First-principles data

crystal; space group; theory; cell volume V (Z = 1) [Å³]; volume per atom [Å³]
Mg2Zn4S3Se3; P3m1; DFT (r2SCAN); 265.9; 22.16